First-principles data

Ba3Sr3Ag4 (space group Amm2); r2SCAN meta-GGA; average Bader charge of Ba 1.01 e; average Bader charge of Sr 0.83 e; average Bader charge of Ag -1.38 e
C28H36N12 (space group P-1); r2SCAN+rVV10; average Bader charge of C 0.29 e; average Bader charge of H 0.05 e; average Bader charge of N -0.82 e
Ag$_{2}$Ga$_{2}$Al$_{3}$ (space group P$\bar{1}$, triclinic); r2SCAN meta-GGA; average Bader charge of Ag -0.64 e; average Bader charge of Ga -0.19 e; average Bader charge of Al 0.56 e
Mg14InGa (space group P4/mmm); r2SCAN meta-GGA; average Bader charge of Mg 0.50 e; average Bader charge of In -3.65 e; average Bader charge of Ga -3.31 e
Ca2PtIn (space group P4/mmm); r2SCAN meta-GGA; average Bader charge of Ca 1.34 e; average Bader charge of Pt -1.69 e; average Bader charge of In -0.99 e
MoTe2Se2Br (space group P-1); r2SCAN+rVV10; average Bader charge of Mo 0.98 e; average Bader charge of Te 0.23 e; average Bader charge of Se -0.46 e; average Bader charge of Br -0.53 e
double perovskite Cs$_{2}$NaScBr$_{6}$; r2SCAN+rVV10; average Bader charge of Cs 0.86 e; average Bader charge of Na 0.87 e; average Bader charge of Sc 1.93 e; average Bader charge of Br -0.76 e
V2MoAl (space group P4/mmm); r2SCAN meta-GGA; average Bader charge of V 0.45 e; average Bader charge of Mo -0.84 e; average Bader charge of Al -0.06 e
Ta$_{3}$SeBr$_{4}$Cl$_{3}$ (space group P3m1, trigonal); r2SCAN+rVV10; average Bader charge of Ta 1.61 e; average Bader charge of Se -0.70 e; average Bader charge of Br -0.58 e; average Bader charge of Cl -0.60 e
Ca$_{3}$Ag$_{2}$Ge$_{2}$ (space group Pbcm, orthorhombic); r2SCAN meta-GGA; average Bader charge of Ca 1.36 e; average Bader charge of Ag -0.62 e; average Bader charge of Ge -1.42 e
Bi2Se3 (space group R-3c); r2SCAN+rVV10; average Bader charge of Bi 1.20 e; average Bader charge of Se -0.80 e
Cs$_{4}$IrO$_{4}$ (space group C2/m, monoclinic); r2SCAN meta-GGA; average Bader charge of Cs 0.81 e; average Bader charge of Ir 1.35 e; average Bader charge of O -1.15 e
HfPoSe$_{4}$ (space group P2/m, monoclinic); r2SCAN+rVV10; average Bader charge of Hf 2.10 e; average Bader charge of Po 1.18 e; average Bader charge of Se -0.82 e
ThPo2Cl2 (space group C2/m); r2SCAN+rVV10; average Bader charge of Th 2.24 e; average Bader charge of Po -0.41 e; average Bader charge of Cl -0.71 e
C$_{14}$H$_{14}$N$_{4}$O$_{4}$Zn (space group Cc, monoclinic); r2SCAN+rVV10; average Bader charge of Zn 1.31 e; average Bader charge of C 0.46 e; average Bader charge of O -1.27 e; average Bader charge of N -1.13 e; average Bader charge of H 0.13 e
Ta$_{7}$Nb$_{9}$ (space group Pm$\bar{3}$m, cubic); r2SCAN meta-GGA; average Bader charge of Ta -0.12 e; average Bader charge of Nb 0.09 e